DFT results

## V2O5 (vanadium oxide) (No. 62), (001) facet, top layer V, then 2 O (out of VO2), O, V (out of VO2) and 2 O
r2SCAN+rVV10 results
change in distance of the outermost V atoms from the slab midplane on relaxation: -1.22 Å